Within DFT-r2SCAN, SrZn2InGe in I4mm is found to have a zinc 3d occupation number per atom of 10, a normalized first moment of the occupied Zn 3d projected density of states about EF of -7.72 eV, an indium 5s occupation number per atom of 1.5, a normalized first moment of the occupied In 5s projected density of states about EF of -6.06 eV, an indium 5p occupation number per atom of 3.1 and a normalized first moment of the occupied In 5p projected density of states about EF of -2.65 eV.
Within DFT-r2SCAN, Sr3GeO5 in I4/mcm is found to have a ratio of bulk modulus to shear modulus of 1.66, a vl of 5.53 km/s, a shear-wave speed cs of 3.20 km/s, an average speed of sound of 3.55 km/s, a characteristic Debye temperature Θ of 431 K and a lower limit of lattice thermal conductivity of 1.1 W/(m K).
Within DFT-r2SCAN, C15 NaPt2 is found to have an average QTAIM charge of Na of 0.83 e and an average QTAIM charge of Pt of -0.42 e.
Rb2KNaPb4 in Cmcm was studied in DFT-r2SCAN, where its average atomic basin volume of rubidium from Bader analysis equals 34.3 Å3, its average atomic basin volume of potassium from Bader analysis equals 29.0 Å3, its average atomic basin volume of sodium from Bader analysis equals 11.9 Å3 and its average atomic basin volume of lead from Bader analysis equals 55.2 Å3.
SrPb2SnTe4 in R-3m was studied in HSEsol, where its magnetic moment equals 0.00 Bohr magnetons per atom.
Within r2SCAN+rVV10, GaAl2Te3 in C2/m is found to have a shortest Ga–Ga bond length of 2.43 Å, a shortest Al–Al bond length of 2.54 Å and an Al–Te nearest-neighbor distance of 2.66 Å.
A (001)-oriented surface of CrP in Pnma (top layer P, then Cr) was studied in DFT-r2SCAN, where its isotropic part of the surface stress tensor (positive for tension) equals -0.5 N/m.
SrCuAsSe3 in P21/m was studied in DFT-r2SCAN, where its copper 3d occupation number per atom equals 9.8, its occupied Cu 3d band center relative to the valence band maximum equals -2.16 eV, its arsenic 4s occupation number per atom equals 2.0, its occupied As 4s band center relative to the valence band maximum equals -10.89 eV, its arsenic 4p occupation number per atom equals 2.6 and its selenium 4p occupation number per atom equals 4.8.